Simulation summary

r2SCAN+U run on monoclinic FeMnBaF7 in #15 finished: total spin moment = 0.00 μB per formula unit
AM05 run on tetragonal ZnFe6Ge in #123 (remark: another spin order may be lower) finished: total spin moment = 14.06 μB per formula unit